DFT results

Task: estimate the DFT (r2SCAN) result for tetragonal HfGa₂Al (space group #139).
Answer: phonon-limited in-plane resistivity ρ_ab at 300 K 12.53 uOhm cm, phonon-induced electrical resistivity in the c direction at 300 K 12.83 uOhm cm, total EPC strength λ 0.292 and mean free path of electrons at 300 K 12.66 nm

Q: What does DFT-PBEsol give for Zr6CN5 (space group R32) (on the lattice of Nb6CN5)?
A: The phonon-limited in-plane resistivity ρ_ab at 300 K is 43.88 uOhm cm, the phonon-induced electrical resistivity in the c direction at 300 K is 28.04 uOhm cm, the total EPC strength λ is 0.675 and the mean free path of electrons at 300 K is 3.026 nm.

Task: estimate the DFT (r2SCAN) result for rhombohedral Mg₅Ag (space group #155) (on the lattice of Mg5In).
Answer: phonon-limited in-plane resistivity ρ_ab at 300 K 7.404 uOhm cm, phonon-induced electrical resistivity in the c direction at 300 K 6.116 uOhm cm, total EPC strength λ 0.281 and mean free path of electrons at 300 K 20.31 nm

Task: estimate the DFT (r2SCAN) result for PtAu (space group P63/mmc).
Answer: phonon-limited in-plane resistivity ρ_ab at 300 K 5.814 uOhm cm, phonon-induced electrical resistivity in the c direction at 300 K 5.475 uOhm cm, total EPC strength λ 0.262 and mean free path of electrons at 300 K 17.52 nm
In the lab, Au0.5Pt0.5 (alloy) shows a resistivity of 43.5 μΩ cm (quenched single-phase solid solution, approximate maximum near 50% Au).

Q: What does DFT (r2SCAN) give for BaPd2Au4 (space group I4/mmm)?
A: The phonon-limited in-plane resistivity ρ_ab at 300 K is 16.95 uOhm cm, the phonon-induced electrical resistivity in the c direction at 300 K is 38.14 uOhm cm, the total EPC strength λ is 0.199 and the mean free path of electrons at 300 K is 15.99 nm.

Q: What does DFT (r2SCAN) give for tetragonal La₂Ru₂GeSi (space group #99)?
A: The phonon-limited in-plane resistivity ρ_ab at 300 K is 74.50 uOhm cm, the phonon-induced electrical resistivity in the c direction at 300 K is 52.82 uOhm cm, the total EPC strength λ is 0.605 and the mean free path of electrons at 300 K is 2.517 nm.

Q: What does DFT (r2SCAN) give for HfRu2Ti (space group P4/mmm) (on the lattice of HfRu2In)?
A: The phonon-limited in-plane resistivity ρ_ab at 300 K is 7.530 uOhm cm, the phonon-induced electrical resistivity in the c direction at 300 K is 7.842 uOhm cm, the total EPC strength λ is 0.136 and the mean free path of electrons at 300 K is 34.19 nm.

Q: What does DFT-PBEsol give for rhombohedral La₂Al₂S (space group #166) (on the lattice of La2Al2Se)?
A: The phonon-limited in-plane resistivity ρ_ab at 300 K is 50.28 uOhm cm, the phonon-induced electrical resistivity in the c direction at 300 K is 51.79 uOhm cm, the total EPC strength λ is 0.307 and the mean free path of electrons at 300 K is 7.786 nm.

Q: What does DFT (r2SCAN) give for hexagonal MoTaAlC (space group #187)?
A: The phonon-limited in-plane resistivity ρ_ab at 300 K is 17.69 uOhm cm, the phonon-induced electrical resistivity in the c direction at 300 K is 81.05 uOhm cm, the total EPC strength λ is 0.391 and the mean free path of electrons at 300 K is 7.139 nm.

Task: estimate the DFT (r2SCAN) result for tetragonal HfCuGe (space group #129).
Answer: phonon-limited in-plane resistivity ρ_ab at 300 K 11.59 uOhm cm, phonon-induced electrical resistivity in the c direction at 300 K 12.84 uOhm cm, total EPC strength λ 0.246 and mean free path of electrons at 300 K 12.34 nm